Calculated properties

r2SCAN+rVV10 gives a (001) slab of C₁₂H₁₂Br₃N₂Sb in P-1, triclinic (outermost layer Br, subsurface HBr, from the bulk band edges) a surface ionization energy of 5.81 eV.
DFT-r2SCAN gives a (110) slab of Cu₂ZnSiSe₃S in Cm, monoclinic (outermost layer a half layer of Se, subsurface Zn, from the bulk band edges) a surface ionization energy of 5.10 eV.
r2SCAN+U gives a (10-1) slab of ZnInVF₆ in C2, monoclinic (outermost layer F, subsurface ZnInVF₄, from the bulk band edges) a surface ionization energy of 6.21 eV.
DFT-r2SCAN gives a (110) slab of Cu₂HgGeTeS₃ in Cm, monoclinic (outermost layer a half layer of Hg, subsurface Te, from the bulk band edges) a surface ionization energy of 4.46 eV.
DFT-r2SCAN predicts that a (11-24) slab of KZnP in P6₃/mmc, hexagonal has a surface ionization energy of 3.64 eV.
DFT-HSE06 predicts that the (010) surface of Ca5Ga2Sb6 in Pbam (ending in Sb over Ga, from the bulk band edges) has a surface ionization energy of 3.68 eV.
r2SCAN+rVV10 predicts that a (0001) slab of Sb₃Te₂S in P-3m1, trigonal has a surface ionization energy of 4.55 eV.
DFT-HSE06 gives a (11-20) slab of KCuCl₂ in R-3m, rhombohedral (film thickness 9.7 Å) a surface ionization energy of 6.52 eV.
DFT-HSE06 predicts that a (001) slab of ScSbSe₃ in P2₁/m, monoclinic (outermost layer Se, subsurface Se and Sb, from the bulk band edges) has a surface ionization energy of 5.50 eV.
DFT-r2SCAN gives a (001) slab of scheelite GdNbO₄ (outermost layer 2 O, subsurface GdNb, from the bulk band edges) a surface ionization energy of 7.64 eV.
optB88-vdW gives a (001) slab of β-OsP₄ (film thickness 18.7 Å) a surface ionization energy of 5.28 eV.
DFT-r2SCAN predicts that a (010) slab of Ge₃O₄ in Pbam, orthorhombic (outermost layer Ge, subsurface O and O, from the bulk band edges) has a surface ionization energy of 5.28 eV.
DFT-HSE06 gives a (001) slab of SrCa(O₂)₂ in C2/m, monoclinic (outermost layer O, subsurface Ca, from the bulk band edges) a surface ionization energy of 5.02 eV.
DFT-r2SCAN gives a (10-1) slab of G-type Nd₂Si₂O₇ (remark: 4f levels left out) a surface ionization energy of 5.67 eV.
DFT-r2SCAN predicts that a (01-15) slab of BaCa₂V₂O₈ in R-3, rhombohedral (outermost layer O, subsurface O and O, from the bulk band edges) has a surface ionization energy of 7.48 eV.
DFT-HSE06 gives a (311) slab of DyPtSb in F-43m, cubic (outermost layer a half layer of Dy, subsurface Pt, from the bulk band edges) (remark: 4f levels left out) a surface ionization energy of 3.54 eV.
DFT-r2SCAN gives a (111) slab of SrCu₂ZnSe₃ in Pnma, orthorhombic a surface ionization energy of 4.36 eV.
DFT-HSE06 predicts that a (023) slab of α-PbO2-type SnO₂ (outermost layer Sn₀.₂₅O₀.₅ (out of SnO₂), subsurface Sn₀.₇₅O₁.₅ (out of SnO₂) and SnO₂, from the bulk band edges) has a surface ionization energy of 8.45 eV. In the lab, SnO2 (P42/mnm) shows a surface ionisation energy of 7.9 eV.
DFT-HSE06 predicts that a (001) slab of Zn₂GeSiP₄ in I-4, tetragonal (outermost layer a half layer of P, subsurface ZnSi, from the bulk band edges) has a surface ionization energy of 6.11 eV.
DFT-r2SCAN predicts that a (101) slab of Rb₃Ta(O₂)₄ in I-42m, tetragonal (outermost layer a half layer of Rb, subsurface O, from the bulk band edges) has a surface ionization energy of 4.09 eV.
DFT-r2SCAN predicts that the (10-10) surface of CaZn2F6 in P-31m (ending in 2 F over Zn, from the bulk band edges) has a surface ionization energy of 8.04 eV.
r2SCAN+U+rVV10 gives a (0001) slab of Cs₃Cr₂Cl₉ in P6₃/mmc, hexagonal (outermost layer Cs, subsurface 3 Cl, from the bulk band edges) a surface ionization energy of 6.78 eV.
DFT-HSE06 gives a (10-11) slab of SrIr₂P₂ in P3₂21, trigonal (outermost layer a half layer of SrIr, subsurface P, from the bulk band edges) a surface ionization energy of 3.86 eV.
DFT-r2SCAN predicts that a (100) slab of LaY₃O₆ in Ia-3, cubic (outermost layer a half layer of O, subsurface a half layer of Y, Y, 2 O, a half layer of O and 2 O, from the bulk band edges) has a surface ionization energy of 6.35 eV.